{"formula": "SrFeIr3In2Ge4", "sg": "Cm, no. 8", "xc": "DFT (r2SCAN)", "cell volume V [Å³]": 416.7, "number of atoms in the cell": 22}
{"formula": "Au2Pb", "sg": "Fd-3m", "xc": "DFT-PBEsol", "unit-cell volume [Å³]": 508.0, "number of atoms in the cell": 24}
{"formula": "ordered Hf0.125Zr0.875", "sg": "Immm, no. 71", "xc": "MACE-MPA-0 (machine-learned potential)", "conventional cell volume (16 atoms) [Å³]": 368.7}
{"formula": "NiAg3In2", "sg": "Pm, no. 6", "xc": "DFT-PBEsol", "cell volume V (Z = 1) [Å³]": 102.1}